With PET-OMat-S (machine-learned potential), we obtain for L12 yttrium trialuminide a unit cell volume of 77.53 Å³ and a number of formula units Z of 1. Calculations on PdCu5 (P4/mmm, no. 123) with DFT (LDA) yield a unit cell volume (Z = 1) of 69.34 Å³.